hexagonal VNi6Pt [P-6m2, No. 187] by r2SCAN => interband contribution to ε2 at 0.5 eV 154, interband contribution to ε2 at 0.75 eV 82, interband contribution to ε2 at 1 eV 60, interband contribution to ε2 at 1.25 eV 46, interband contribution to ε2 at 1.5 eV 38, interband contribution to ε2 at 2 eV 29
monoclinic ZnAl2Se2S2 [C2, No. 5] by r2SCAN => total (electronic + ionic) dielectric constant 7.9
amorphous Nb50La35Hf15 oxide by r²SCAN+rVV10 (remark: a learned potential made the glass) => κ_min (Cahill-Pohl, 300 K) 0.80 W/(m K), Cahill-Pohl lower limit to the thermal conductivity at high T 0.88 W/(m K), longitudinal sound velocity vl 4.57 km/s, transverse sound speed cT 2.32 km/s
orthorhombic La2Ni5Si4 [Fmmm, No. 69] by r2SCAN => plasma frequency 3.75 eV, root-mean-square Fermi velocity 3.45 ×10⁵ m/s, ρ·λ 12.7 ×10⁻¹⁶ Ω m², lowest free-carrier plasma energy 3.44 eV, maximum plasma frequency 4.22 eV, product of resistivity and electron mean free path along the most favourable axis 9.91 ×10⁻¹⁶ Ω m²
monoclinic In4Se3S [Pm, No. 6] by r²SCAN+D3(BJ) => formation energy from the elements -0.68 eV per atom
monoclinic Li6FeV(CO3)2(PO4)2 [Pm, No. 6] by r²SCAN+U shifted to the HSE06 gap => index of refraction for b-polarized light (589 nm) 1.60, index of refraction at 32° to the a-axis for a wavelength of 589 nm 1.66, refractive index n for 589 nm light polarised at 25° to the c axis 1.69
tetragonal Cu5PtNi2 [I4/mmm, No. 139] by EAM (force field) => Hill shear modulus 64.06 GPa, Young's modulus (Voigt–Reuss–Hill average) 169.3 GPa, elastic stiffness constant C11 207.1 GPa, elastic stiffness constant C12 138.8 GPa, elastic stiffness constant C13 132.3 GPa, elastic stiffness constant C33 199.8 GPa
rhombohedral MgCd3SeTe3 [R3m, No. 160], applied [11-20]–[0001] shear of +3.6% by PBEsol => lowest ω_opt(Γ) (< 0 if imaginary) 22.79 cm^-1
orthorhombic Cu4GaSn [Cmcm, No. 63] by r2SCAN => spectral extent of optical hyperbolicity 0.00 eV, average interband ε₂ between 800 and 2500 nm 53
orthorhombic Pb3UO6 [Pnma, No. 62] by r2SCAN => electron mass parallel to the b-axis 7.3 m₀, electron effective mass along [001] 13 m₀, a-axis electron effective mass 28 m₀
CuAu-type NbIr, biaxially strained by -0.8% in the (110) plane by r²SCAN+SOC => electronic density of states near the Fermi level (within about 0.2 eV) 0.769 states/eV per atom, average vF 6.205 10⁵ m/s
trigonal Mg6PdAu2 [P-3m1, No. 164] by r2SCAN => partial DOS of Pd 4d states at EF per eV and Pd atom 0.14, partial DOS of Au 5d states at EF per eV and Au atom 0.041
Cd2HfO4 [C2/m], +2.25% biaxial strain in the (001) plane, other dimensions held by DD-RSH-CAM => calculated E_gap 4.11 eV
Ba4IrGa3 [Pmm2] by r2SCAN => modulus of rigidity 10.7 GPa, E-modulus 28.3 GPa, Poisson's coefficient ν 0.32, crystallographic density Dx 5.90 g/cm³, bulk modulus B 25.6 GPa, elastic anisotropy (universal index) 2.2
monoclinic ZnC2N2S2 [C2/c, No. 15] by LDA => average electron effective mass 1.09 m₀
Sc5Rh6Al [Immm] by r2SCAN => ⟨q_Bader⟩(Sc) 1.57 e, ⟨q_Bader⟩(Rh) -1.56 e, ⟨q_Bader⟩(Al) 1.53 e
orthorhombic SnBr2 [Pnma, No. 62] by r²SCAN+rVV10 => electron mass parallel to the b-axis 0.30 m₀, electron effective mass along [001] 1.8 m₀, a-axis electron effective mass 1.9 m₀
orthorhombic Fe3CoPt4 [Pmma, No. 51] by r2SCAN => Fe–Pt nearest-neighbor distance 2.61 angstrom, Co–Pt nearest-neighbor distance 2.66 angstrom
orthorhombic Cs2RbAsO4 [Imm2, No. 44] by r2SCAN => E(VB) − E(VB−1) 0.00 eV
Cmc21 WP2 (010)/Fm-3m KF (100) by r²SCAN+rVV10 (remark: this method failed a lab check: work of separation) => interfacial work of separation 0.218 J/m^2
damiaoite (PtIn2), substitutional Ga impurity at the In site, x_Ga = 2.5% by PBEsol => electronic density of states near the Fermi level (within about 0.4 eV) 0.389 states/eV per atom
monoclinic MgHgCl4 [C2/m, No. 12] by r²SCAN+rVV10 => hole DOS mass mdh 6.5 m₀, effective density of states for holes at T = 300 K 4.1e+20 per cm³, E(VB) − E(VB−1) 0.00 eV
MgCdO2 [R-3m], neutral O vacancy, O-rich by r2SCAN => unrelaxed defect formation energy 4.96 eV, ΔM_net 0.0 Bohr magnetons
SrPd2SnBi [P4/nmm] by r2SCAN => unscreened free-electron (Drude) plasma energy 4.91 eV, lowest bare plasma energy over all polarisations 4.09 eV, energy of the lowest-lying plasmon 11.20 eV, plasmonic figure of merit −ε′/ε″ at 633 nm 1.0, solar absorptance at zero transmittance 38 %, VLT (10 nm film) 52 %